Computed values

[r2SCAN meta-GGA] europium beryllium germanide EuBe2Ge2 (I4/mmm, no. 139): density = 6.40 g/cm³, cohesive energy = 3.86 eV/atom, states at Fermi level = 0.23 per eV per atom
[r²SCAN+rVV10] Li2SrSiS4 (I-42m, no. 121): density = 2.65 g/cm³, energy above competing phases = -31 meV/atom, cohesive energy = 4.38 eV/atom; vs measured: density 2.661 g/cm³ (tetragonal, X-ray density)
[r²SCAN's bands fitted to HSE06's (with spin-orbit coupling)] ZrCl4 (Cmmm), temperature: 600, bands: hse06, doping: 20: band gap of the bands used, in HSE06 with spin-orbit coupling, negative for an overlap = 3.25 eV
[r2SCAN meta-GGA] Hf2CN (R3m): density of states within about 0.2 eV of the Fermi level = 0.299 states/eV per atom, mean Fermi velocity = 5.545 10⁵ m/s, Drude plasma energy (mean over directions) = 4.255 eV, Drude plasma energy (in the basal plane) = 4.147 eV, Drude plasma energy (along c) = 4.463 eV, resistivity times mean free path, ρλ (mean over directions) = 16.51 10⁻¹⁶ Ω m²
[r2SCAN meta-GGA] Pb2MgTeO6 (R-3): density = 8.61 g/cm³, energy above competing phases = 2 meV/atom, cohesive energy = 4.28 eV/atom
[r2SCAN meta-GGA] intermetallic GdRuBe4 (P-6m2, no. 187): formation energy = -0.1 eV per atom
[r2SCAN meta-GGA] GeSi2O6 (I-42d, no. 122): volume = 15 Å³ per atom
[DFT (PBEsol)] ordered Ga0.5Al0.5N (P4/mmm, no. 123), under uniaxial strain of +0.75% in the [110] direction: shear modulus (Hill average) = 181.1 GPa, Young's modulus (Hill average) = 436.0 GPa, energy relative to the unstrained cell = 0.400 meV/atom, Poisson's ratio (Hill average) = 0.203, longitudinal speed of sound in a polycrystal = 9.154 km/s
[HSE06 hybrid DFT] LiLuWO5 (P21/c): computed band gap = 5.4 eV
[PET-OMat-S (machine-learned potential)] fluorite-type NbH2, under uniaxial strain of +1.2% in the [001] direction: lowest optical phonon at the zone centre (negative if imaginary) = 1073 cm⁻¹
[DFT-LDA] cubic ReO3 (remark: doubtful): density of states within about 0.2 eV of the Fermi level = 0.210 states/eV per atom
[DFT (PBE)] cesium magnesium arsenide CsMgAs (P4/nmm, no. 129): volume = 32 Å³ per atom
[r2SCAN meta-GGA] intermetallic Cs2MgSn4 (F-43m, no. 216): density = 4.35 g/cm³, cohesive energy = 2.56 eV/atom
[r²SCAN+rVV10] tin chloride SnCl3 (C2, no. 5): computed band gap = 2.2 eV
[PBEsol with the coupling to phonons] titanium beryllium germanide Ti2Be2Ge (Cmmm, no. 65): Sommerfeld coefficient γ = 5.71 mJ/(mol K²)
[r²SCAN+rVV10] calcium aluminum sulfide CaAl2S4 (Pc, no. 7): density = 2.26 g/cm³, cohesive energy = 4.71 eV/atom
[r2SCAN meta-GGA] K2Ge2O5 (P-43m, no. 215): computed band gap = 4.1 eV
[DFT (PBE)] c-Si: bulk modulus = 89 GPa; vs measured: bulk modulus 99 GPa (experimental reference value)
[r2SCAN meta-GGA] chromium silicide CrSi2 (P6422, no. 181): formation energy = -0.2 eV per atom; vs measured: formation enthalpy -23.1 kcal/mol (298 K)
[r2SCAN meta-GGA] lead lanthanum bismuth oxide PbLaBiO4 (I4mm, no. 107): computed band gap = 1.3 eV
[HSE06 hybrid DFT] SrS4O13 (C2/c, no. 15): computed least direct gap = 6.99 eV
[DFT (PBEsol)] intermetallic AuGa2 (Fm-3m, no. 225), +3% (001) biaxial strain, out-of-plane dimension fixed: resistivity times mean free path, ρλ (in the basal plane) = 10.04 10⁻¹⁶ Ω m², resistivity times mean free path, ρλ (along c) = 10.84 10⁻¹⁶ Ω m², mean in-plane stress, positive in tension = 4.724 GPa
[r2SCAN meta-GGA] lithium iron chloride Li2FeCl4 (Cmmm, no. 65): magnetic moment = 0.0 μB per atom
[r²SCAN+rVV10] Rb4OIBr (I4mm): formation energy = -1.6 eV per atom